{"compound": "Pb2SnSiSb4", "space_group": "I-4", "method": "r²SCAN", "unit cell volume [Å³]": 453.6, "number of formula units Z": 2}